First-principles data

Task: estimate the DFT (r2SCAN) result for RbHgBiBr5Cl (P1, #1).
Answer: mean distance from Cl to its 2 nearest neighbours 2.754 Å